Calculated properties

formula, space group, functional, remark, total magnetic moment per formula unit [μB]
La6FeRu, P21/m, r2SCAN, -, 0.00
CuMnSe2 (copper manganese selenide), #33, r2SCAN+rVV10, -, 4.0
TaNb2AuC2S, R3m, r2SCAN, -, 0.00
VPtTe4 (vanadium platinum telluride), #10, LDA (VWN), other calculations of this phase find no net moment, 1.54